compound  space group  functional  formation energy [eV atom⁻¹]
orthorhombic CsTa2S4  Pnnm, No. 58  r2SCAN+rVV10  -1.40